Simulation summary

Hf2N2S (Immm) by MACE-MPA-0 (machine-learned potential) => conventional cell volume (Z = 2) 168.4 Å³, volume per atom 16.84 Å³
MoNb2N3 (molybdenum niobium nitride) (P-3m1) by GGA-PBEsol => conventional cell volume (6 atoms) 61.75 Å³
intermetallic Pd6PtBi2 (C2/m) by r²SCAN => conventional cell volume 307.4 Å³, number of atoms in the cell 18
c-Zr3N4 (I-43d) by AM05 => conventional cell volume (28 atoms) 300.5 Å³
BaSrZrTiO6 (F-43m) by GGA-PBEsol => conventional cell volume 534.1 Å³, number of formula units Z 4
wurtzite CdSe (P63mc) by r²SCAN => conventional cell volume (4 atoms) 115.5 Å³
Si7C (I-42m) by GGA-PBEsol => conventional cell volume 273.1 Å³, number of formula units Z 2, volume per atom 17.07 Å³
LaYO2 (R-3m) by r2SCAN+D3(BJ)-ATM => conventional cell volume (hexagonal axes) 249.4 Å³, number of formula units Z 3
C15 CaAl2 (Fd-3m) by r²SCAN => conventional cell volume (24 atoms) 508.2 Å³
B2 RuAl (Pm-3m) by LDA => conventional cell volume 25.79 Å³, number of formula units Z 1, volume per atom 12.89 Å³
MnFe3Ge4 (manganese iron germanide) (Cm) by r²SCAN => conventional cell volume 229.3 Å³, number of formula units Z 2, volume per atom 14.33 Å³
PbSn2Se3 (lead tin selenide) (P-3m1) by GGA-PBEsol => conventional cell volume (6 atoms) 162.1 Å³
Mo3InS3 (molybdenum indium sulfide) (P63/m) by PET-MAD-S 1.6 (machine-learned potential) => conventional cell volume (Z = 2) 300.5 Å³
PrAlGe (praseodymium aluminum germanide) (I41md) by r²SCAN => conventional cell volume 271.8 Å³, number of atoms in the cell 12
WCoSi (tungsten cobalt silicide) (F-43m) by GGA-PBEsol => conventional cell volume 166.7 Å³, number of atoms in the cell 12
GdAuSnTe3 (gadolinium gold tin telluride) (Cmcm) by r2SCAN+rVV10 => conventional cell volume (Z = 4) 695.8 Å³
WO3 (P21/c) by AM05 => conventional cell volume 221.9 Å³, number of atoms in the cell 16
Ca2MgV2O8 (calcium magnesium vanadium oxide) (R-3m) by SevenNet-l3i5 (machine-learned potential) => conventional cell volume (hexagonal axes, 39 atoms) 510.0 Å³
intermetallic Nb4Ru5Ag (C2/m) by GGA-PBEsol => conventional cell volume 308.7 Å³, number of formula units Z 2
TaNbO5 (tantalum niobium oxide) (P2/m) by PET-OMat-S (machine-learned potential) => conventional cell volume 255.0 Å³, number of atoms in the cell 14
Pd2AlGe (palladium aluminum germanide) (P21/m) by r²SCAN => conventional cell volume (8 atoms) 125.9 Å³
B3N2As (Imm2) by GGA-PBE => conventional cell volume (12 atoms) 99.72 Å³
Ba2InPO6 (P4/mmm) by GGA-PBEsol => conventional cell volume 130.3 Å³, number of atoms in the cell 10, volume per atom 13.03 Å³
cubic AgMgF3 by HSE => conventional cell volume (5 atoms) 61.40 Å³